Computed values

[r²SCAN+rVV10] cadmium(0001)/Ti-terminated Ti2SC(0001) (211 MAX structure): work of separation = 2.67 J/m², work of adhesion (at most twice the metal's surface energy) = 0.919 J/m², contact angle = 0 degrees, spacing = 2.51 Å
[r²SCAN+rVV10] P63/mmc Zr2InN(0001) on F-43m ZnSe(110) (remark: this method failed a lab check: work of separation): work of separation = 2.57 J/m²
[r²SCAN+rVV10] cubic magnesium sulfide (100) with a tetragonal Nb5Se4(100) overlayer (remark: this method failed a lab check: work of separation): work of separation = 0.179 J/m²
[r²SCAN+rVV10] cubic rubidium oxide (111) with an orthorhombic tin tungstate (010) overlayer: work of separation = 1.05 J/m², shortest distance across = 2.00 Å
[r²SCAN+rVV10] orthorhombic Ca3GeO(100) with an orthorhombic silver metasilicate (001) overlayer: work of separation = 3.48 J/m², shortest distance across = 2.25 Å, interface dipole = 1.78 eV
[r²SCAN+rVV10] rhombohedral bismuth telluride (0001) with a hexagonal gallium nitride (11-20) overlayer: work of separation = 0.44 J/m², shortest distance across = 2.90 Å, interface dipole = 0.62 eV
[r²SCAN+rVV10] rhombohedral Ti5Al2C3(0001) with a tetragonal pentavanadium trisilicide (101) overlayer: work of separation = 4.25 J/m², shortest distance across = 2.46 Å, contact potential = -0.46 eV
[r²SCAN+rVV10] rhombohedral lanthanum aluminate (11-20) with an orthorhombic iridium monosilicide (101) overlayer (remark: this method failed a lab check: work of separation): work of separation = 1.65 J/m²
[r²SCAN+rVV10] silver(111)/diplatinum silicide (112) (ThH2 structure): work of separation = 2.36 J/m², work of adhesion (at most twice the metal's surface energy) = 2.36 J/m², contact angle = 25 degrees, spacing = 2.35 Å
[r²SCAN+rVV10] hexagonal tungsten disulfide (0001) with a hexagonal indium nitride (11-20) overlayer: work of separation = 0.45 J/m², shortest distance across = 2.95 Å, interface dipole = 0.44 eV
[r²SCAN+rVV10] Pnma LaLuO3(001) on F-43m LiZnN(110): work of separation = 1.97 J/m², shortest distance across = 1.81 Å, interface dipole = -0.48 eV
[r²SCAN+rVV10] rhombohedral cesium dichloroiodide (12-32) with a tetragonal AlInAs2(100) [zincblende (110)] overlayer: work of separation = 0.35 J/m², shortest distance across = 2.23 Å, interface dipole = 0.18 eV
[r²SCAN+rVV10] cubic calcium pyroniobate (110) with a monoclinic dicopper tin trisulfide (010) overlayer: work of separation = 0.86 J/m², shortest distance across = 2.04 Å, interface dipole = 0.56 eV
[r²SCAN+rVV10] rhombohedral PdCoO2(01-12) with a hexagonal YGa2(10-11) overlayer: work of separation = 2.28 J/m², shortest distance across = 1.97 Å, contact potential = -0.89 eV
[r²SCAN+rVV10] Fm-3m LaS(100) on Fm-3m SrS(100) (remark: this method failed a lab check: work of separation): work of separation = 1.35 J/m²
[r²SCAN+rVV10] hexagonal niobium gallium carbide (0001) with a cubic copper(111) overlayer: work of separation = 4.28 J/m², shortest distance across = 2.48 Å, contact potential = 0.01 eV